## SrBSe3 (P2_1/c)
r²SCAN + spin-orbit coupling results
bandgap (r2SCAN, SOC included): 1.44 eV

## Zn3IrHf4 (Pmmm), neutral Hf vacancy defect (next to 6 Hf, 2 Ir and 6 Zn), 32-atom supercell
DFT (r2SCAN) results
mean radial shift ⟨Δr⟩ of the defect's first neighbours (negative if inward): -0.115 Å
largest host-atom relaxation distance: 0.494 Å

## Ga2TeS2 (I4_1md)
r²SCAN+rVV10 results
net magnetic moment μ: 0.00 μ_B/atom

## Bi2Ca2O5 (P2_1/c), CB electrons
HSE06 + spin-orbit coupling results
absolute Seebeck coefficient S(T = 600 K) at doping level N = 1e+18 cm⁻³: -645 uV/K
absolute Seebeck coefficient S(T = 600 K) at doping level N = 1e+19 cm⁻³: -447 uV/K
absolute Seebeck coefficient S(T = 600 K) at doping level N = 1e+20 cm⁻³: -250 uV/K
absolute Seebeck coefficient S(T = 600 K) at doping level N = 1e+21 cm⁻³: -66 uV/K

## ZrSr2Te4 (Pbam)
r²SCAN+rVV10 results
occupation n_4d per Zr atom: 2.6
occupation n_5s per Te atom: 1.8
centre of gravity of the occupied Te 5s states with respect to the top of the valence band: -10.60 eV
occupation n_5p per Te atom: 5.0
centre of gravity of the occupied Te 5p states with respect to the top of the valence band: -2.18 eV

## Re2SbO6 (C2/c), CB electrons
HSE06 + spin-orbit coupling results
absolute Seebeck coefficient S(T = 600 K) at doping level N = 1e+18 cm⁻³: -7 uV/K
absolute Seebeck coefficient S(T = 600 K) at doping level N = 1e+19 cm⁻³: -7 uV/K
absolute Seebeck coefficient S(T = 600 K) at doping level N = 1e+20 cm⁻³: -6 uV/K
absolute Seebeck coefficient S(T = 600 K) at doping level N = 1e+21 cm⁻³: -2 uV/K

## PtCoTi2 (P4/mmm)
DFT (r2SCAN) results
bandwidth of hyperbolic dispersion: 0.00 eV
average interband contribution to Im(ε) in the 800–2500 nm range: 49

## Ca6GeO8 (Fm-3m), CB electrons
HSE06 + spin-orbit coupling results
absolute Seebeck coefficient S(T = 600 K) at doping level N = 1e+18 cm⁻³: -472 uV/K
absolute Seebeck coefficient S(T = 600 K) at doping level N = 1e+19 cm⁻³: -277 uV/K
absolute Seebeck coefficient S(T = 600 K) at doping level N = 1e+20 cm⁻³: -109 uV/K

## ScYOSe2 (P4/nmm)
DFT (r2SCAN) results
Pugh's ratio B/G: 2.24
longitudinal wave velocity: 5.04 km s⁻¹
transverse elastic wave velocity v_t: 2.67 km s⁻¹
mean acoustic wave velocity: 2.98 km s⁻¹
Debye temperature: 323 K
lower limit of lattice thermal conductivity: 0.77 W/(m K)

## Mo3TaS4Se4, P atom occupying a S lattice site (site 2 of 4) in a sheet, 1-in-12 replacement
DFT (PBEsol) results
density of states within about 0.4 eV of the Fermi energy: 0.423 states/eV per atom

## ThSrBr6 (Pmma), Se atom occupying a Br lattice site, Wyckoff site 4i, x = 0.07, y = 0, z = 0.86
r²SCAN+rVV10 with HSE06 band edges results
E_ZPL (electron capture, initial charge 0): 2.29 eV
d_FC (electron capture, initial charge state 0): 0.78 eV
average phonon energy ⟨ħω⟩ for electron trapping at a defect of charge 0: 17 meV
lower limit of the Huang-Rhys parameter for electron capture at q = 0: 46.8
classical CC-diagram barrier to nonradiative electron trapping by a defect of charge 0: 0.73 eV
emission peak energy for radiative electron capture in charge state 0: 1.51 eV

## Al3AsS3 (Cm)
DFT (PBEsol) results
remark: without LO-TO splitting
top zone-centre optical mode: 502 cm-1

## Zn3CuO4 (Pm-3m)
vdW-DF3-opt1 results
density of states within about 0.4 eV of the Fermi energy: 0.184 states/eV per atom

## InTi2N (P6_3/mmc)
MS2 results
remark: doubtful: it includes the strain energy of another functional's geometry
heat of formation: -1.16 eV/atom

## AlCuSeS (P-4)
PET-MAD-S 1.6 (machine-learned potential) results
incompressibility: 74 GPa

## WMo3C4 (Pmn21), neutral C vacancy (next to 4 Mo and 2 W), 32-atom cell
hybrid DFT (HSE06) results
density of states within about 0.4 eV of the Fermi energy: 0.178 states/eV per atom